Calculated properties

We ran r2SCAN meta-GGA on CuRhYZr in F-43m and found that its unscreened plasma energy of the conduction electrons is 4.70 eV, its lowest plasmon excitation energy is 12.52 eV, its −ε1/ε2 at 633 nm is 0.15, its solar absorptance of an opaque sample is 41 %, its luminous transmittance of a 10 nm thick film is 39 % and its mean imaginary part of the interband dielectric function from 800 to 2500 nm is 39.
When HfNi5P2 in Immm is calculated with r2SCAN meta-GGA, the unscreened plasma energy of the conduction electrons is 3.34 eV, the lowest unscreened intraband plasma energy over electric-field directions is 3.11 eV, the lowest plasmon excitation energy is 19.56 eV, the −ε1/ε2 at 633 nm is 0.09, the solar absorptance of an opaque sample is 45 % and the luminous transmittance of a 10 nm thick film is 31 %.
We ran r2SCAN meta-GGA on CoPtRh4 in P4/mmm and found that its unscreened plasma energy of the conduction electrons is 6.45 eV, its lowest unscreened intraband plasma energy over electric-field directions is 5.54 eV, its lowest plasmon excitation energy is 8.73 eV, its −ε1/ε2 at 633 nm is 0.89, its solar absorptance of an opaque sample is 19 % and its luminous transmittance of a 10 nm thick film is 12 %.
When B2Ni2Y in C2/c is calculated with r2SCAN meta-GGA, the unscreened plasma energy of the conduction electrons is 3.44 eV, the lowest unscreened intraband plasma energy over electric-field directions is 2.59 eV, the lowest plasmon excitation energy is 16.59 eV, the −ε1/ε2 at 633 nm is 0.02, the solar absorptance of an opaque sample is 44 % and the luminous transmittance of a 10 nm thick film is 29 %.
We ran r2SCAN meta-GGA on CaGa2Pd4Y in P-6m2 and found that its unscreened plasma energy of the conduction electrons is 5.42 eV, its lowest unscreened intraband plasma energy over electric-field directions is 4.04 eV, its lowest plasmon excitation energy is 11.97 eV, its −ε1/ε2 at 633 nm is 0.61, its solar absorptance of an opaque sample is 34 % and its luminous transmittance of a 10 nm thick film is 46 %.
When CoNi in Pmma is calculated with r2SCAN meta-GGA, the unscreened plasma energy of the conduction electrons is 6.94 eV, the lowest unscreened intraband plasma energy over electric-field directions is 6.60 eV, the −ε1/ε2 at 633 nm is 0.55, the solar absorptance of an opaque sample is 29 %, the luminous transmittance of a 10 nm thick film is 15 % and the spectral width of the indefinite-permittivity range is 0.00 eV.
We ran r2SCAN meta-GGA on HfZn6Zr in P-6m2 and found that its unscreened plasma energy of the conduction electrons is 4.37 eV, its lowest unscreened intraband plasma energy over electric-field directions is 4.17 eV, its lowest plasmon excitation energy is 15.20 eV, its −ε1/ε2 at 633 nm is 0.04, its solar absorptance of an opaque sample is 43 % and its luminous transmittance of a 10 nm thick film is 26 %.
When CaLa6Se8 in Fm-3m is calculated with r²SCAN+rVV10, the unscreened plasma energy of the conduction electrons is 3.81 eV, the lowest plasmon excitation energy is 1.60 eV, the spectral width of the transmission window above the plasmon is 0.00 eV, the solar absorptance of an opaque sample is 65 %, the luminous transmittance of a 10 nm thick film is 78 % and the mean imaginary part of the interband dielectric function from 800 to 2500 nm is 1.7.
We ran r2SCAN meta-GGA on Cu2PdSr2 in C2/m and found that its unscreened plasma energy of the conduction electrons is 3.40 eV, its lowest unscreened intraband plasma energy over electric-field directions is 2.96 eV, its lowest plasmon excitation energy is 6.90 eV, its −ε1/ε2 at 633 nm is 0.19, its solar absorptance of an opaque sample is 45 % and its luminous transmittance of a 10 nm thick film is 40 %.
When Ga3LaNi in I-4m2 is calculated with r2SCAN meta-GGA, the unscreened plasma energy of the conduction electrons is 4.64 eV, the lowest unscreened intraband plasma energy over electric-field directions is 4.52 eV, the lowest plasmon excitation energy is 13.96 eV, the solar absorptance of an opaque sample is 45 %, the luminous transmittance of a 10 nm thick film is 23 % and the spectral width of the indefinite-permittivity range is 0.00 eV.
We ran r2SCAN meta-GGA on Ni2TiGe in Fm-3m and found that its unscreened plasma energy of the conduction electrons is 3.76 eV, its lowest plasmon excitation energy is 16.73 eV, its solar absorptance of an opaque sample is 51 %, its luminous transmittance of a 10 nm thick film is 24 % and its mean imaginary part of the interband dielectric function from 800 to 2500 nm is 21.
When La2LuS3 in P-3m1 is calculated with r2SCAN meta-GGA, the unscreened plasma energy of the conduction electrons is 5.26 eV, the lowest unscreened intraband plasma energy over electric-field directions is 5.10 eV, the lowest plasmon excitation energy is 12.46 eV, the −ε1/ε2 at 633 nm is 1.6, the solar absorptance of an opaque sample is 33 % and the luminous transmittance of a 10 nm thick film is 74 %.
We ran r2SCAN meta-GGA on CaP2Pt2Y in P-3m1 and found that its unscreened plasma energy of the conduction electrons is 4.20 eV, its lowest unscreened intraband plasma energy over electric-field directions is 0.71 eV, its lowest plasmon excitation energy is 16.73 eV, its −ε1/ε2 at 633 nm is 0.41, its solar absorptance of an opaque sample is 48 % and its luminous transmittance of a 10 nm thick film is 53 %.
When Mn5NbTa4 in P4/mmm is calculated with r2SCAN meta-GGA, the unscreened plasma energy of the conduction electrons is 4.47 eV, the lowest unscreened intraband plasma energy over electric-field directions is 4.13 eV, the lowest plasmon excitation energy is 22.29 eV, the solar absorptance of an opaque sample is 43 %, the luminous transmittance of a 10 nm thick film is 10 % and the spectral width of the indefinite-permittivity range is 0.00 eV.
When Ag3Pd2Y in P6/mmm is calculated with r2SCAN meta-GGA, the unscreened plasma energy of the conduction electrons is 5.13 eV, the lowest unscreened intraband plasma energy over electric-field directions is 4.44 eV, the lowest plasmon excitation energy is 7.22 eV, the −ε1/ε2 at 633 nm is 0.46, the solar absorptance of an opaque sample is 34 % and the luminous transmittance of a 10 nm thick film is 41 %.
We ran r2SCAN meta-GGA on COZr4 in P2/m and found that its unscreened plasma energy of the conduction electrons is 3.00 eV, its lowest unscreened intraband plasma energy over electric-field directions is 2.50 eV, its lowest plasmon excitation energy is 16.56 eV, its solar absorptance of an opaque sample is 50 %, its luminous transmittance of a 10 nm thick film is 31 % and its spectral width of the indefinite-permittivity range is 0.00 eV.